First-principles data

| Crystal | Symmetry | Functional | Field gradient Vzz (Si) [×10²¹ V/m²] | Field gradient's asymmetry (Si) | Field gradient Vzz (S) [×10²¹ V/m²] | Field gradient's asymmetry (S) | Quadrupole coupling size (S) [MHz] | Highest NQR line (S) [MHz] |
|---|---|---|---|---|---|---|---|---|
| Y3SiS2 | P-3m1 | r2SCAN | 0.77 | 0.00 | -1.19 | 0.00 | 1.99 | 0.995 |